Calculated properties

* LiCdNp2O8 (space group Cmm2), 237Np Mössbauer spectrum: r2SCAN meta-GGA mean IS (vs. NpAl2) -64 mm/s